First-principles data

Li2Sr2PuN4 in C2/m
functional: DFT (r2SCAN)
electron effective mass m*: 1.20 mₑ

cubic Rb₂LiEuBr₆ in Fm3̄m, cubic
functional: hybrid DFT (HSE06)
calculated VBM–CBM gap: 1.45 eV

y-YPS
functional: DFT (r2SCAN)
F_vib(50 K): 84 meV per atom
F_vib(100 K): 83 meV per atom
F_vib(200 K): 76 meV per atom
F_vib(298 K): 62 meV per atom
F_vib(600 K): -13 meV per atom
F_vib(1000 K): -165 meV per atom

tetragonal Ca₂RhAgC in P4/mmm, tetragonal
functional: DFT (r2SCAN)
worst-axis ρ0λ: 55.9 ×10⁻¹⁶ Ω m²

film of YB₆(110) on Dy₂O₂Te(103)
functional: r2SCAN+rVV10
minimum atom–atom distance between film and substrate: 1.47 Å
interfacial dipole energy: 2.31 eV

monoclinic MgSbSe₂I in C2/m, monoclinic, (0 1 0) facet, 4.0 Å thick film
functional: hybrid DFT (HSE06)
calculated Eg (direct): 2.925 eV

P4/mmm TiAl(101) on Fm-3m BaTe(100)
functional: r2SCAN+rVV10
minimum atom–atom distance between film and substrate: 2.89 Å
interfacial dipole energy: 1.45 eV

NiAs-type IrSn in P6₃/mmc, hexagonal
functional: MS2
DOS within ~0.4 eV of EF: 0.424 states/eV per atom

Tl2HgNpI6 in R3
functional: r2SCAN+rVV10 shifted to the HSE06 gap
calculated energy difference ΔE (absorption onset minus band gap): 0.16 eV
optical absorption edge at 10 μm⁻¹ (direct transitions only): 2.60 eV
optical absorption coefficient for vertical transitions at a wavelength of 589 nm: 2.4 per μm
ideal solar cell efficiency for a 0.5 μm thick absorber with direct absorption only: 25.3 %

hexagonal La₃CrWO₆S₃ in P6₃/m, hexagonal
functional: r2SCAN and HSE06
frequency of the highest polar LO mode: 642 cm⁻¹

Co2Ir in Immm
functional: DFT (r2SCAN)
bare plasma frequency ωpl: 6.40 eV
root-mean-square Fermi velocity: 4.97 ×10⁵ m/s
ρ0 × λ: 6.82 ×10⁻¹⁶ Ω m²
smallest intraband plasma frequency: 5.98 eV
maximum plasma frequency: 6.91 eV
resistivity–mean free path product along the best axis: 6.04 ×10⁻¹⁶ Ω m²

Mg6Ti9N16 in P2
functional: hybrid DFT (HSE06)
calculated VBM–CBM gap: 0.81 eV